We ran r²SCAN on Ba6AuZn2 (No. 12) and found that its Zn–Zn nearest-neighbor distance is 2.37 Å, its Ba–Zn nearest-neighbor distance is 3.20 Å and its Ba–Au nearest-neighbor distance is 3.24 Å.
We ran r²SCAN on ZnTaNbO6 (No. 163) and found that its Nb–O nearest-neighbor distance is 1.99 Å, its Ta–O nearest-neighbor distance is 1.99 Å and its Zn–O nearest-neighbor distance is 2.17 Å.
We ran r2SCAN+rVV10 on KLiTiI6 (No. 149) and found that its Ti–I nearest-neighbor distance is 2.76 Å, its Li–I nearest-neighbor distance is 2.92 Å and its K–I nearest-neighbor distance is 3.42 Å.
When V2RhPt (No. 123) is calculated with r²SCAN, the V–Pt nearest-neighbor distance is 2.68 Å and the V–Rh nearest-neighbor distance is 2.68 Å.
When LaNi3Cu2 (P6/mmm) is calculated with r²SCAN, the Ni–Cu nearest-neighbor distance is 2.45 Å and the La–Cu nearest-neighbor distance is 2.92 Å.
When EuGd2O4 (No. 227) is calculated with r²SCAN, the Gd–O nearest-neighbor distance is 2.33 Å and the Eu–O nearest-neighbor distance is 2.39 Å.
When TlAgPSe3 (No. 14) is calculated with r2SCAN+rVV10, the P–Se nearest-neighbor distance is 2.18 Å, the Ag–Se nearest-neighbor distance is 2.61 Å and the Tl–Se nearest-neighbor distance is 3.11 Å.
We ran r²SCAN on SrMg2Ga4Al (No. 166) and found that its Ga–Al nearest-neighbor distance is 2.62 Å, its Mg–Ga nearest-neighbor distance is 2.80 Å and its Sr–Ga nearest-neighbor distance is 3.32 Å.
We ran r²SCAN on Ca2MnPt3Si4 (P-4m2) and found that its Pt–Si nearest-neighbor distance is 2.42 Å, its Mn–Si nearest-neighbor distance is 2.49 Å and its Ca–Si nearest-neighbor distance is 3.13 Å.
When NaAu2Sb2 (C2/m) is calculated with r2SCAN+rVV10, the Au–Sb nearest-neighbor distance is 2.70 Å and the Na–Au nearest-neighbor distance is 3.13 Å.
We ran r2SCAN+rVV10 on TbUSe4 (No. 12) and found that its U–Se nearest-neighbor distance is 2.72 Å and its Tb–Se nearest-neighbor distance is 2.86 Å.
We ran r2SCAN+rVV10 on Rb2Cu2CrTe4 (No. 12) and found that its Cu–Te nearest-neighbor distance is 2.60 Å, its Cr–Te nearest-neighbor distance is 2.77 Å and its Rb–Te nearest-neighbor distance is 3.59 Å.
We ran r²SCAN on TaMoIr2 (No. 123) and found that its Mo–Ir nearest-neighbor distance is 2.78 Å and its Ta–Ir nearest-neighbor distance is 2.78 Å.
When RbAs4O6F (No. 191) is calculated with r2SCAN+rVV10, the As–O nearest-neighbor distance is 1.80 Å, the Rb–O nearest-neighbor distance is 3.12 Å and the As–F nearest-neighbor distance is 3.49 Å.
When Pt3Au2Ga8 (No. 65) is calculated with r²SCAN, the Au–Ga nearest-neighbor distance is 2.56 Å and the Pt–Ga nearest-neighbor distance is 2.59 Å.
When CsNa2P (No. 59) is calculated with r2SCAN+rVV10, the Na–P nearest-neighbor distance is 2.90 Å and the Cs–Na nearest-neighbor distance is 3.72 Å.
When NaBa2Fe2N3 (No. 15) is calculated with r²SCAN, the Fe–N nearest-neighbor distance is 1.86 Å, the Na–N nearest-neighbor distance is 2.41 Å and the Ba–N nearest-neighbor distance is 2.68 Å.
We ran r²SCAN on Hf4RhAu (P4/mmm) and found that its Hf–Rh nearest-neighbor distance is 2.82 Å and its Hf–Au nearest-neighbor distance is 2.97 Å.
We ran r²SCAN on LaScRuO6 (No. 149) and found that its Ru–O nearest-neighbor distance is 1.92 Å, its Sc–O nearest-neighbor distance is 2.09 Å and its La–O nearest-neighbor distance is 2.44 Å.
We ran r²SCAN on Y3PtAl3Ge2 (No. 189) and found that its Pt–Al nearest-neighbor distance is 2.66 Å, its Al–Ge nearest-neighbor distance is 2.75 Å and its Y–Pt nearest-neighbor distance is 2.89 Å.
We ran r²SCAN on ZrMoZn (No. 166) and found that its Zn–Zn nearest-neighbor distance is 2.59 Å, its Mo–Mo nearest-neighbor distance is 2.61 Å, its Mo–Zn nearest-neighbor distance is 2.66 Å and its Zr–Zn nearest-neighbor distance is 3.02 Å.
When CsFeNpS3 (No. 63) is calculated with r2SCAN+rVV10, the Fe–S nearest-neighbor distance is 2.30 Å, the Np–S nearest-neighbor distance is 2.75 Å and the Cs–S nearest-neighbor distance is 3.49 Å.
When lanarkite-type Pb2MoO5 is calculated with r²SCAN, the Mo–O nearest-neighbor distance is 1.76 Å and the Pb–O nearest-neighbor distance is 2.31 Å.
When NbVMn2 (No. 123) is calculated with r²SCAN, the V–Mn nearest-neighbor distance is 2.61 Å and the Nb–Mn nearest-neighbor distance is 2.71 Å.
We ran r²SCAN on NbVAu (No. 2) and found that its V–V nearest-neighbor distance is 2.61 Å, its Nb–V nearest-neighbor distance is 2.72 Å and its Au–Au nearest-neighbor distance is 2.73 Å.
We ran r²SCAN on Ba3Sr6Ir (No. 63) and found that its Ba–Ir nearest-neighbor distance is 2.89 Å, its Sr–Ir nearest-neighbor distance is 2.94 Å and its Ba–Sr nearest-neighbor distance is 4.17 Å.
We ran r²SCAN on Zr5Al3 (I4/mcm) and found that its Al–Al nearest-neighbor distance is 2.68 Å, its Zr–Zr nearest-neighbor distance is 2.68 Å and its Zr–Al nearest-neighbor distance is 2.90 Å.
We ran r²SCAN on Ba2ZnSi (Amm2) and found that its Zn–Si nearest-neighbor distance is 2.58 Å, its Ba–Zn nearest-neighbor distance is 3.38 Å and its Ba–Si nearest-neighbor distance is 3.45 Å.
When Hf6CuSb2 (P-62m) is calculated with r²SCAN, the Hf–Cu nearest-neighbor distance is 2.61 Å and the Hf–Sb nearest-neighbor distance is 2.95 Å.
We ran r2SCAN+U on Mg30MnNbO32 (No. 123) and found that its Mg–O nearest-neighbor distance is 2.01 Å, its Mn–O nearest-neighbor distance is 2.16 Å and its Nb–O nearest-neighbor distance is 2.22 Å.
When C4H4N6 (Fdd2) is calculated with r2SCAN+rVV10, the C–H nearest-neighbor distance is 1.08 Å and the N–N nearest-neighbor distance is 1.30 Å.
When Sc3ZrCo2 (Pmc21) is calculated with r²SCAN, the Zr–Co nearest-neighbor distance is 2.40 Å and the Sc–Co nearest-neighbor distance is 2.44 Å.